delta-NbN, at 1.5 GPa by HSE06 → mean Fermi velocity ⟨v_F⟩ 10.39 10⁵ m/s
Ba2PtCu in R3m by r²SCAN+SOC (remark: doubtful) → mean Fermi velocity ⟨v_F⟩ 3.287 10⁵ m/s
RuPd3 in Pm-3m, at the lattice parameters of FePd3 by PBEsol (remark: doubtful) → mean Fermi velocity ⟨v_F⟩ 3.379 10⁵ m/s
L12 PtPd3 by MS-B86bl (remark: doubtful) → mean Fermi velocity ⟨v_F⟩ 2.613 10⁵ m/s